Calculated properties

La3BiThO4Te (P4/nmm), temperature: 300 by DFT (r2SCAN) => lattice thermal conductivity along c at 300 K by the Boltzmann equation in r2SCAN 1.92 W/(m K)
TaNbIn (I4mm, #107) by DFT (r2SCAN) => states at Fermi level with spin-orbit coupling 0.67 per eV per atom
K2TlCrI6 (R-3) by r²SCAN+U+rVV10 shifted to the HSE06 gap => computed onset above band gap 0.05 eV, onset of direct absorption at 10 per μm 1.96 eV, direct absorption at 589 nm 23 per μm, efficiency of an ideal solar cell 0.5 μm thick by direct absorption 25.7 %
SeCl₄ (selenium tetrachloride) (C2/c, #15) by DFT (r2SCAN) => cohesive energy 1.97 eV per atom
LaAu3 (P63/mmc) by hybrid DFT (HSE06) => computed band gap 0.0 eV
InAs₁₋ₓPₓ (x = 0.6875)/In₀.₈₁₂₅Al₀.₁₈₇₅As₀.₈₇₅P₀.₁₂₅ interface, (001) orientation, at the in-plane lattice constant of InP by HSE06 with spin–orbit coupling => electron barrier from the first layer into the second -0.005 eV, hole barrier from the first layer into the second -0.150 eV, computed first layer's gap 1.020 eV, computed second layer's gap 0.865 eV
ThZn₄ (I4/mmm, #139) by DFT (r2SCAN) => interband ε2 (0.5 eV) 53, interband ε2 (0.75 eV) 31, interband ε2 (1 eV) 28, interband ε2 (1.25 eV) 24, interband ε2 (1.5 eV) 22, interband ε2 (2 eV) 20
Pd2Ni3In3 (P-62m) by PET-OMat-S (machine-learned potential) (remark: doubtful: the cell is unstable against strain in DFT) => elastic constant C11 104.3 GPa, elastic constant C12 156.2 GPa, elastic constant C13 97.06 GPa, elastic constant C33 122.2 GPa, elastic constant C44 45.27 GPa